Calculated properties

- La3RhPd2In2Sn [Amm2, no. 38]: r2SCAN ħω_p 3.04 eV, rms Fermi velocity ⟨v_F²⟩^(1/2) 3.45 ×10⁵ m/s, bulk resistivity × electron mean free path 20.2 ×10⁻¹⁶ Ω m², ħω_p,min 2.97 eV, maximum Drude plasma frequency 3.14 eV, electrical resistivity times electron mean free path (ρ·λ) for transport along the best axis 18.0 ×10⁻¹⁶ Ω m²
- HfCrAl [Amm2]: r2SCAN ħω_p 2.05 eV, rms Fermi velocity ⟨v_F²⟩^(1/2) 2.01 ×10⁵ m/s, bulk resistivity × electron mean free path 25.3 ×10⁻¹⁶ Ω m², ħω_p,min 2.02 eV, maximum Drude plasma frequency 2.08 eV, electrical resistivity times electron mean free path (ρ·λ) for transport along the best axis 23.9 ×10⁻¹⁶ Ω m²
- Ni4Cu3Ga2 [P-3m1, no. 164]: r2SCAN ħω_p 5.21 eV, rms Fermi velocity ⟨v_F²⟩^(1/2) 6.63 ×10⁵ m/s, bulk resistivity × electron mean free path 12.3 ×10⁻¹⁶ Ω m², ħω_p,min 3.50 eV, maximum Drude plasma frequency 5.88 eV, electrical resistivity times electron mean free path (ρ·λ) for transport along the best axis 9.79 ×10⁻¹⁶ Ω m²
- Y2FeCo3 [P63/mmc]: r2SCAN ħω_p 3.16 eV, rms Fermi velocity ⟨v_F²⟩^(1/2) 2.70 ×10⁵ m/s, bulk resistivity × electron mean free path 16.4 ×10⁻¹⁶ Ω m², ħω_p,min 2.97 eV, maximum Drude plasma frequency 3.52 eV, electrical resistivity times electron mean free path (ρ·λ) for transport along the best axis 14.2 ×10⁻¹⁶ Ω m²
- SrMgAuSn2 [I-4m2, no. 119]: r2SCAN ħω_p 4.36 eV, rms Fermi velocity ⟨v_F²⟩^(1/2) 9.38 ×10⁵ m/s, bulk resistivity × electron mean free path 24.6 ×10⁻¹⁶ Ω m², ħω_p,min 4.02 eV, maximum Drude plasma frequency 4.52 eV, electrical resistivity times electron mean free path (ρ·λ) for transport along the best axis 23.3 ×10⁻¹⁶ Ω m²
- Cs2LiNiCl6 [P-3m1]: r2SCAN+U+rVV10 ħω_p 0.84 eV, rms Fermi velocity ⟨v_F²⟩^(1/2) 1.43 ×10⁵ m/s, bulk resistivity × electron mean free path 105 ×10⁻¹⁶ Ω m², ħω_p,min 0.17 eV, maximum Drude plasma frequency 1.02 eV, electrical resistivity times electron mean free path (ρ·λ) for transport along the best axis 71.4 ×10⁻¹⁶ Ω m²
- La6Mg23Bi [Fm-3m, no. 225]: r2SCAN ħω_p 1.91 eV, rms Fermi velocity ⟨v_F²⟩^(1/2) 2.36 ×10⁵ m/s, bulk resistivity × electron mean free path 36.5 ×10⁻¹⁶ Ω m²
- Sr4Ir3C5 [C2/m, no. 12]: r2SCAN ħω_p 2.22 eV, rms Fermi velocity ⟨v_F²⟩^(1/2) 3.13 ×10⁵ m/s, bulk resistivity × electron mean free path 33.5 ×10⁻¹⁶ Ω m², ħω_p,min 0.32 eV, maximum Drude plasma frequency 3.25 eV, electrical resistivity times electron mean free path (ρ·λ) for transport along the best axis 16.7 ×10⁻¹⁶ Ω m²
- Ag12Au3Ga [P4/mmm, no. 123]: r2SCAN ħω_p 7.14 eV, rms Fermi velocity ⟨v_F²⟩^(1/2) 11.3 ×10⁵ m/s, bulk resistivity × electron mean free path 11.4 ×10⁻¹⁶ Ω m², ħω_p,min 7.12 eV, maximum Drude plasma frequency 7.19 eV, electrical resistivity times electron mean free path (ρ·λ) for transport along the best axis 11.3 ×10⁻¹⁶ Ω m²
- Au4AlP10 [R3m]: r2SCAN ħω_p 1.85 eV, rms Fermi velocity ⟨v_F²⟩^(1/2) 3.00 ×10⁵ m/s, bulk resistivity × electron mean free path 47.1 ×10⁻¹⁶ Ω m², ħω_p,min 0.82 eV, maximum Drude plasma frequency 2.20 eV, electrical resistivity times electron mean free path (ρ·λ) for transport along the best axis 34.1 ×10⁻¹⁶ Ω m²
- Zr5GeBi3 [P6_3/mcm, no. 193]: r2SCAN ħω_p 2.58 eV, rms Fermi velocity ⟨v_F²⟩^(1/2) 3.32 ×10⁵ m/s, bulk resistivity × electron mean free path 27.1 ×10⁻¹⁶ Ω m², ħω_p,min 2.25 eV, maximum Drude plasma frequency 3.15 eV, electrical resistivity times electron mean free path (ρ·λ) for transport along the best axis 18.7 ×10⁻¹⁶ Ω m²
- Mn3Ir [P4/mmm, no. 123]: r2SCAN ħω_p 3.52 eV, rms Fermi velocity ⟨v_F²⟩^(1/2) 3.83 ×10⁵ m/s, bulk resistivity × electron mean free path 16.1 ×10⁻¹⁶ Ω m², ħω_p,min 3.17 eV, maximum Drude plasma frequency 3.69 eV, electrical resistivity times electron mean free path (ρ·λ) for transport along the best axis 15.1 ×10⁻¹⁶ Ω m²
- FeNiPt2 [I4/mmm, no. 139]: r2SCAN ħω_p 6.03 eV, rms Fermi velocity ⟨v_F²⟩^(1/2) 4.69 ×10⁵ m/s, bulk resistivity × electron mean free path 8.73 ×10⁻¹⁶ Ω m², ħω_p,min 6.00 eV, maximum Drude plasma frequency 6.04 eV, electrical resistivity times electron mean free path (ρ·λ) for transport along the best axis 7.94 ×10⁻¹⁶ Ω m²
- Sc2Ni12Si7 [P-3]: r2SCAN ħω_p 2.37 eV, rms Fermi velocity ⟨v_F²⟩^(1/2) 3.09 ×10⁵ m/s, bulk resistivity × electron mean free path 28.3 ×10⁻¹⁶ Ω m², ħω_p,min 2.16 eV, maximum Drude plasma frequency 2.75 eV, electrical resistivity times electron mean free path (ρ·λ) for transport along the best axis 22.0 ×10⁻¹⁶ Ω m²
- ScRh3Zn2 [P-3m1]: r2SCAN ħω_p 4.42 eV, rms Fermi velocity ⟨v_F²⟩^(1/2) 5.21 ×10⁵ m/s, bulk resistivity × electron mean free path 13.7 ×10⁻¹⁶ Ω m², ħω_p,min 3.82 eV, maximum Drude plasma frequency 4.69 eV, electrical resistivity times electron mean free path (ρ·λ) for transport along the best axis 12.3 ×10⁻¹⁶ Ω m²
- MgIr4Al3 [P4/mmm, no. 123]: r2SCAN ħω_p 6.08 eV, rms Fermi velocity ⟨v_F²⟩^(1/2) 12.1 ×10⁵ m/s, bulk resistivity × electron mean free path 16.4 ×10⁻¹⁶ Ω m², ħω_p,min 5.99 eV, maximum Drude plasma frequency 6.12 eV, electrical resistivity times electron mean free path (ρ·λ) for transport along the best axis 16.0 ×10⁻¹⁶ Ω m²
- Th4AmO10 [I4/mmm, no. 139]: r2SCAN ħω_p 0.87 eV, rms Fermi velocity ⟨v_F²⟩^(1/2) 2.00 ×10⁵ m/s, bulk resistivity × electron mean free path 131 ×10⁻¹⁶ Ω m², ħω_p,min 0.01 eV, maximum Drude plasma frequency 1.06 eV, electrical resistivity times electron mean free path (ρ·λ) for transport along the best axis 87.4 ×10⁻¹⁶ Ω m²
- La3Al [Pm-3m, no. 221]: r2SCAN ħω_p 4.11 eV, rms Fermi velocity ⟨v_F²⟩^(1/2) 3.64 ×10⁵ m/s, bulk resistivity × electron mean free path 11.8 ×10⁻¹⁶ Ω m²
- BaSr3Al8 [R3m, no. 160]: r2SCAN ħω_p 4.75 eV, rms Fermi velocity ⟨v_F²⟩^(1/2) 6.63 ×10⁵ m/s, bulk resistivity × electron mean free path 14.9 ×10⁻¹⁶ Ω m², ħω_p,min 4.49 eV, maximum Drude plasma frequency 4.88 eV, electrical resistivity times electron mean free path (ρ·λ) for transport along the best axis 14.2 ×10⁻¹⁶ Ω m²
- Ni6GeTe2 [I4mm, no. 107]: r2SCAN ħω_p 3.56 eV, rms Fermi velocity ⟨v_F²⟩^(1/2) 3.62 ×10⁵ m/s, bulk resistivity × electron mean free path 15.0 ×10⁻¹⁶ Ω m², ħω_p,min 2.06 eV, maximum Drude plasma frequency 4.11 eV, electrical resistivity times electron mean free path (ρ·λ) for transport along the best axis 11.3 ×10⁻¹⁶ Ω m²
- LaGa [P2_12_12_1, no. 19]: r2SCAN ħω_p 1.36 eV, rms Fermi velocity ⟨v_F²⟩^(1/2) 1.72 ×10⁵ m/s, bulk resistivity × electron mean free path 49.6 ×10⁻¹⁶ Ω m², ħω_p,min 0.99 eV, maximum Drude plasma frequency 1.64 eV, electrical resistivity times electron mean free path (ρ·λ) for transport along the best axis 37.8 ×10⁻¹⁶ Ω m²
- Ba6InN [C2/m]: r2SCAN+rVV10 ħω_p 1.29 eV, rms Fermi velocity ⟨v_F²⟩^(1/2) 2.21 ×10⁵ m/s, bulk resistivity × electron mean free path 71.9 ×10⁻¹⁶ Ω m², ħω_p,min 1.04 eV, maximum Drude plasma frequency 1.47 eV, electrical resistivity times electron mean free path (ρ·λ) for transport along the best axis 54.7 ×10⁻¹⁶ Ω m²
- WNiRhIr [I-4m2, no. 119]: r2SCAN ħω_p 4.80 eV, rms Fermi velocity ⟨v_F²⟩^(1/2) 3.83 ×10⁵ m/s, bulk resistivity × electron mean free path 9.60 ×10⁻¹⁶ Ω m², ħω_p,min 4.57 eV, maximum Drude plasma frequency 5.22 eV, electrical resistivity times electron mean free path (ρ·λ) for transport along the best axis 7.46 ×10⁻¹⁶ Ω m²
- TiAu9 [C2/m]: r2SCAN ħω_p 3.79 eV, rms Fermi velocity ⟨v_F²⟩^(1/2) 4.81 ×10⁵ m/s, bulk resistivity × electron mean free path 17.9 ×10⁻¹⁶ Ω m², ħω_p,min 3.33 eV, maximum Drude plasma frequency 4.14 eV, electrical resistivity times electron mean free path (ρ·λ) for transport along the best axis 16.3 ×10⁻¹⁶ Ω m²